Computed values

| Formula | Space group | System | Theory | Near-Fermi-level density of states (DOS, window half-width ≈ 0.4 eV) [states/eV per atom] |
|---|---|---|---|---|
| RuReB<sub>4</sub> | P-6m2 | copper atom occupying a ruthenium lattice site, 1-in-4 replacement | LAK | 0.186 |